First-principles data

At the SevenNet-0 (machine-learned potential) level, VCo2Al (Fm-3m) shows a unit cell volume of 190.9 Å³, a number of atoms in the cell of 16 and a volume per atom of 11.93 Å³.
According to AM05, BaRh3Sn2 (P6/mmm) has a conventional cell volume (Z = 1) of 122.8 Å³.
At the rev-vdW-DF2 level, Sc3Te2Se (P-3m1) shows a cell volume V of 140.5 Å³ and a number of formula units Z of 1.
According to DFT (r2SCAN), Ni2HfGa (P63/mmc) has a cell volume (8 atoms) of 112.5 Å³.
At the PET-OMat-S (machine-learned potential) level, GeSc2Se2Te2 (P1) shows a cell volume of 378.9 Å³ and a number of atoms in the cell of 14.
At the SevenNet-l3i5 (machine-learned potential) level, TaWMo2C4 (P-6m2) shows a unit cell volume (8 atoms) of 99.81 Å³ and a volume per atom of 12.48 Å³.
According to mBEEF, ordered In0.5Ga0.5BAs2 (Amm2) has a unit cell volume of 305.2 Å³, a number of atoms in the cell of 16 and a volume per atom of 19.08 Å³.
At the SevenNet-0 (machine-learned potential) level, LuRu2Si2 (I4/mmm) shows a volume of the unit cell of 164.2 Å³, a number of atoms in the cell of 10 and a volume per atom of 16.42 Å³.
According to DFT (r2SCAN), NiAuIn4 (P4/mmm) has a unit cell volume (Z = 1) of 129.3 Å³ and a volume per atom of 21.55 Å³.
At the DFT-PBEsol level, Pt2Cu4Al (Cm) shows a unit cell volume (14 atoms) of 183.0 Å³ and a volume per atom of 13.07 Å³.
According to r²SCAN+rVV10, Mg2BN2F (R-3m) has a unit-cell volume (hexagonal axes) of 233.3 Å³ and a number of formula units Z of 3.
According to DFT-PBEsol, RbCu3HfSe4 (P-43m) has a unit cell volume of 238.9 Å³ and a number of atoms in the cell of 9.
According to DFT (r2SCAN), AcFeO3 (Pm-3m) has a volume of the conventional unit cell (5 atoms) of 62.70 Å³.
According to hybrid DFT (HSE06), Li2Ba2WO6 (R-3m) has a unit cell volume (hexagonal axes) of 441.2 Å³ and a number of atoms in the cell of 33.
According to DFT (r2SCAN), FeB (P-6m2) has a unit cell volume (Z = 1) of 16.04 Å³ and a volume per atom of 8.020 Å³.
According to PET-OMAD-S (machine-learned potential), NbVMo2 (P4/mmm) has a volume of the conventional unit cell of 60.84 Å³, a number of atoms in the cell of 4 and a volume per atom of 15.21 Å³.
At the DFT (r2SCAN) level, MoPdGe2Si2 (R-3m) shows a unit cell volume (hexagonal axes, 18 atoms) of 301.4 Å³ and a volume per atom of 16.75 Å³.
According to DFT (r2SCAN), Ga27As25N2 (P1) has a volume of the unit cell (Z = 1) of 1171 Å³ and a volume per atom of 21.68 Å³.
According to r²SCAN+rVV10, LuCoGaH2 (P-6m2) has a unit-cell volume of 168.3 Å³, a number of formula units Z of 3 and a volume per atom of 11.22 Å³.
According to optPBE-vdW, YRu (P63/mmc) has a unit cell volume (Z = 2) of 92.94 Å³.
At the hybrid DFT (HSE06) level, CdHg2S3 (Cc) shows a volume of the unit cell of 619.3 Å³ and a number of formula units Z of 4.
According to r²SCAN0, BaFeSi4O10 (P4/ncc) has a unit-cell volume of 910.1 Å³ and a number of atoms in the cell of 64.
At the DFT (r2SCAN) level, Sc7O2N5 (Immm) shows a unit-cell volume of 314.4 Å³, a number of formula units Z of 2 and a volume per atom of 11.23 Å³.
According to DFT-PBEsol, BaTe (Pm-3m) has a unit cell volume (Z = 1) of 72.39 Å³.